{"compound": "GaAlS3", "space_group": "P21/m", "method": "r2SCAN+rVV10", "average electron effective mass [m_0]": 0.51}
{"compound": "Mo2Ni6Ir", "space_group": "Fmmm", "method": "r²SCAN", "perceptual lightness L*": 84, "CIELAB red-green coordinate a*": 0.00, "CIELAB b* (+ yellow, − blue)": -1, "metric chroma C*ab": 1}
{"compound": "MgRh2Si", "space_group": "P4/mmm", "method": "GGA-PBEsol", "lowest zone-center optical phonon frequency (negative if imaginary) [1/cm]": 105.1}
{"compound": "ScAl3(110) [Pm-3m]/Co2FeAl(110) [Fm-3m]", "method": "r2SCAN+rVV10", "interfacial work of separation [J m-2]": 3.77, "smallest cross-interface atomic separation [Å]": 2.36, "ΔΦ (film relative to the substrate) [eV]": -0.749}
{"compound": "Ta4Nb5Rh", "space_group": "P4/mmm", "method": "r²SCAN", "real part of the dielectric constant at a wavelength of 633 nm": -11, "ε2 at 633 nm": 19}
{"compound": "(110) YNiSn3 surface", "space_group": "Cmmm", "method": "RPBE", "RPBE adsorption energy of H [eV]": -0.06, "RPBE-calculated adsorption energy E_ads for CH3 [eV]": 0.72, "H adsorption energy minus CH3 adsorption energy (RPBE) [eV]": -0.78}
{"compound": "LaSb3Te6", "space_group": "P21/m", "system": "antimony-site vacancy (V_{Sb}), site 2e at 0.61 0.25 0.14", "method": "HSE", "transition level ε(+1/-1) measured from the VBM [eV]": 0.13, "transition level ε(+1/-1) measured down from the CBM [eV]": 0.71, "transition level ε(-1/-3) measured from the VBM [eV]": 0.36, "transition level ε(-1/-3) measured down from the CBM [eV]": 0.47}
{"compound": "FePdAu", "space_group": "Cmcm", "method": "r²SCAN", "iron site moment [μB]": 3.32, "palladium site moment [μB]": 0.24, "gold site moment [μB]": 0.04}
{"compound": "CdN6", "space_group": "C2", "method": "WC", "computed band gap [eV]": 2.25}
{"compound": "Sr3Ca2Au2", "space_group": "C2/m", "method": "r²SCAN", "mean Sr Bader volume [Å^3]": 27.9, "mean Ca Bader volume [Å^3]": 26.4, "mean Au Bader volume [Å^3]": 58.5}
{"compound": "SrInP", "space_group": "P4/nmm", "method": "rev-vdW-DF2", "magnetic moment [Bohr magnetons per atom]": 0.00}
{"compound": "NiPd5", "space_group": "P4/mmm", "method": "r²SCAN", "electric field gradient Vzz at Ni [×10²¹ V/m²]": 1.27, "Ni quadrupolar asymmetry parameter ηQ": 0.00, "size of the Ni NMR quadrupolar coupling CQ [MHz]": 4.96, "highest nuclear quadrupole resonance frequency of nickel [MHz]": 2.48}